Compound	Space group	Case	Functional	Remark	Heat of formation [eV atom⁻¹]	experiment
Tb2Rh4In3	Cmce	-	r²SCAN	-	-0.72	-
Heusler YAu2In	-	-	r²SCAN	-	-0.77	-
Mo2TeSeS2	P3m1	-	r²SCAN+rVV10	-	-0.70	-
MgHfTaN3	P63mc	-	r²SCAN	-	-1.56	-
RbPu2Br6	P-31m	-	r²SCAN+U	-	-2.01	-
CaPt2Ga5	Immm	-	r²SCAN	-	-0.66	-
Ga8NP7	P-4m2	-	optB88-vdW	doubtful: it includes the strain energy of another functional's geometry	-0.37	-
RuIr5Ga4	P4/mmm	-	r²SCAN	-	-0.29	-
Nb2O5 (niobium(V) oxide)	Pbam	-	r²SCAN	-	-2.86	Nb2O5 (phase not stated): formation enthalpy -455.2 kcal/mol (298 K, combustion calorimetry)
BaSrMg4Cu2In2	P4mm	2 + 2 superlattice	r²SCAN	doubtful: it includes the strain energy of another functional's geometry	-0.18	-
Sm2Pd2In	P4/mbm	-	r²SCAN	-	-0.91	-
W2MnFe5B2	P4/mbm	-	r²SCAN	-	-0.04	-
Fe9Al2Ga	P-3m1	-	MACE-MPA-0 (machine-learned potential)	-	-0.15	-
AlGaSb2O8	P2	-	r²SCAN+D3(BJ)	doubtful: it includes the strain energy of another functional's geometry	-2.09	-
Ba2Ag2PbBi2Te4	P-3m1	-	r²SCANh	-	-0.88	-
LiFeAlF6	P42nm	-	r²SCAN+U	-	-3.29	-
C12H8Ag2N4	C2/c	-	r²SCAN+rVV10	-	0.07	-
GdCu3O3	R-3c	-	r²SCAN	-	-1.54	-
VWRuPt	Pmmm	-	r²SCAN	-	-0.28	-
HgInCl	F-43m	-	HSE06	-	-0.47	-
RbZnSb	P-6m2	-	r²SCAN+rVV10	-	-0.49	-
SrBi2O6	P-31m	-	PBEsol	-	-1.42	-
Na4Sc3AlS8	R-3m	-	r²SCAN	-	-1.84	-
Sr2Zn4InGa3	P-4m2	-	r²SCAN	-	-0.40	-
La4SiO2	R-3m	-	r²SCAN+rVV10	-	-1.81	-
Nb4AuC2S	P-6m2	-	BLYP	doubtful: it includes the strain energy of another functional's geometry	-0.65	-
Cu2TlAlSe3S	P1	-	HSE06	-	-0.58	-
Sr2Zn2GeSn	P-6m2	-	MS-PBEl	doubtful: it includes the strain energy of another functional's geometry	-0.51	-
VMo3O8	P1	-	r²SCAN	-	-2.22	-
SiTeSe	P42/nmc	-	r²SCAN+rVV10	-	-0.25	-
CaGaAl	P4/nmm	-	r²SCAN	-	-0.47	-
Mg2La2Pt3	R-3m	-	PET-OMat-S (machine-learned potential)	-	-0.87	-